Calculated properties

According to TASK, orthorhombic NbIr [#62] has a calculated band gap of 0.0 eV. In experiments on NbIr (phase not stated), the band gap is 0 eV (a metal, no gap). At the RS-DDH level, monoclinic YAgPb2S4 [#10] shows a calculated band gap of 1.7 eV. According to DFT-HSE06, 2H-ZnS (-2.4% uniaxial strain along [11-20], other dimensions held) has a calculated band gap of 3.3 eV. Experiment gives unstrained ZnS (2H, P63mc) a band gap of 3.91 eV (2 K, gap at Gamma). At the HISS level, cubic RuGaGe [#216] shows a calculated band gap of 0.0 eV.